compound  symmetry  functional  remark  result
cubic Cu<sub>3</sub>B<sub>7</sub>O<sub>13</sub>I boracite  -  DFT (r2SCAN)  -  d<sub>NN</sub>(B–O) 1.43 Å; d<sub>NN</sub>(Cu–O) 2.02 Å; d<sub>NN</sub>(Cu–I) 3.00 Å
CoSi(110) contact on YF<sub>3</sub>(010)  -  r²SCAN+rVV10 with HSE06 band edges  this method failed a lab check: a barrier's change between two metals on one substrate  barrier height Φ<sub>Bn</sub> 4.25 eV; barrier height Φ<sub>Bp</sub> 6.06 eV
tetragonal Mn<sub>2</sub>TiAl  P4/mmm  DFT (r2SCAN)  -  DOS at E<sub>F</sub> 0.39 per eV per atom
NiRh2S2  Ibam  DFT (r2SCAN)  -  average atomic basin volume of nickel from Bader analysis 9.8 Å^3; average atomic basin volume of rhodium from Bader analysis 14.2 Å^3; average atomic basin volume of sulfur from Bader analysis 14.6 Å^3
USiSe  I4/mmm  DFT (r2SCAN)  -  average atomic basin volume of uranium from Bader analysis 20.0 Å^3; average atomic basin volume of silicon from Bader analysis 20.1 Å^3; average atomic basin volume of selenium from Bader analysis 25.1 Å^3
Ba3Lu2O5Se  P4/mmm  DFT (r2SCAN)  -  electron DOS mass m<sub>de</sub> 0.56 m_0; N<sub>C</sub> (300 K) 1.1e+19 per cm³; splitting between the lowest and second-lowest conduction bands 0.29 eV; hole effective mass m<sub>h</sub>* 1.3 m_0; m<sub>h</sub>* (DOS) 3.9 m_0; effective density of states at the valence band edge at 300 K 1.9e+20 per cm³
tetragonal Mg<sub>4</sub>Pd<sub>5</sub>Zn  P4/mmm  DFT (r2SCAN)  metallic, and in good metals electrons carry most of the heat  B/G 2.82; longitudinal elastic wave velocity (v<sub>l</sub>) 4.69 km/s; speed of sound (transverse waves) 2.30 km/s; mean sound speed 2.59 km/s; Debye temperature θ<sub>D</sub> 310 K; glass limit of κ<sub>lat</sub> 0.84 W m-1 K-1
SrTiO<sub>3</sub>(100) with a SrTl(100) overlayer, lattice match 3  -  r²SCAN+rVV10  -  shortest interatomic distance across the interface 2.59 Å; interface dipole potential -0.878 eV